Computed values

- BaCoO2 in P3121: DFT-PBEsol unit cell volume 188.6 Å³, number of formula units Z 3
- Mg₅S₃SeTe in Imm2: MACE-MPA-0 (machine-learned potential) unit cell volume 523.5 Å³, number of formula units Z 2, volume per atom 26.18 Å³